First-principles data

* Ca3MgIn2 (Cmmm): r²SCAN unit-cell volume 347.8 Å³, number of atoms in the cell 12
* Rh3Mg2In (P4/mmm): r²SCAN unit-cell volume 92.00 Å³, number of atoms in the cell 6, volume per atom 15.33 Å³
* U2W (I4/mmm): GGA-PBEsol unit-cell volume (6 atoms) 110.7 Å³
* Bi2Te3 (R-3m): GGA-PBEsol unit-cell volume (hexagonal axes, Z = 3) 484.4 Å³
* Ni19Ge12 (C2): r²SCAN unit-cell volume (Z = 2) 764.5 Å³, volume per atom 12.33 Å³
* Nb2Pd3 (Immm): r²SCAN+SOC unit-cell volume 158.5 Å³, number of formula units Z 2
* AgLiCdSiSe2S2 (P1): PET-OMAD-S+D3(BJ) (machine-learned potential) unit-cell volume 171.4 Å³, number of formula units Z 1
* vanadium tetrafluoride (P21/c): r²SCAN+rVV10 unit-cell volume 119.9 Å³, number of atoms in the cell 10, volume per atom 11.99 Å³
* HfZr3O8 (R-3m): SevenNet-0 (machine-learned potential) unit-cell volume (hexagonal axes) 405.2 Å³, number of formula units Z 3, volume per atom 11.25 Å³
* Y2Ga2AlInN6 (P1): PET-MAD-S 1.6+D3(BJ) (machine-learned potential) unit-cell volume (24 atoms) 326.3 Å³
* Zr3Te2Se (R32): HSE unit-cell volume (hexagonal axes) 403.6 Å³, number of atoms in the cell 18
* RbKSn2Bi2 (P3m1): HSE unit-cell volume 240.9 Å³, number of formula units Z 1
* Cd3HgS3Se (P3m1): PET-OMAD-S+D3(BJ) (machine-learned potential) unit-cell volume (8 atoms) 199.5 Å³, volume per atom 24.94 Å³
* HfTi2Os3Al6 (Imm2): GGA-PBEsol unit-cell volume 352.5 Å³, number of formula units Z 2, volume per atom 14.69 Å³
* Zn5OSe4 (I-4m2): r²SCAN unit-cell volume 399.8 Å³, number of formula units Z 2
* SnSSe (Pm): PBE+D3(BJ) unit-cell volume 289.2 Å³, number of formula units Z 4
* HfNb2Au (P4/mmm): HISS unit-cell volume 75.21 Å³, number of formula units Z 1
* CaCo2As2 (I4/mmm): r²SCAN unit-cell volume 161.7 Å³, number of formula units Z 2
* platinum: vdW-DF2 unit-cell volume (4 atoms) 69.56 Å³
* zinc iodide (P-3m1): LDA unit-cell volume (3 atoms) 89.22 Å³
* Ga6AlInSe4S4 (Cm): rev-vdW-DF2 unit-cell volume 767.1 Å³, number of formula units Z 2, volume per atom 23.97 Å³
* Ca4Cl3FAt4 (I-42m): SCAN+rVV10 unit-cell volume 714.4 Å³, number of formula units Z 2
* SrZnAsF (P4/nmm): r²SCAN unit-cell volume 153.2 Å³, number of atoms in the cell 8, volume per atom 19.15 Å³
* Y2NiIn (P4/mmm): LDA unit-cell volume 85.15 Å³, number of atoms in the cell 4